First-principles data

Formula	Space group	Method	Remark	Result
PdAs<sub>2</sub>/β-Ga<sub>2</sub>O<sub>3</sub>(-201) interface	-	r²SCAN	-	γ<sub>int</sub> 1.66 J/m2
Ba2NdMoO6	C2/m	r²SCAN+U	has imaginary modes	softest phonon mode frequency (negative if unstable) -22 cm^-1; highest lattice vibrational frequency 780 cm^-1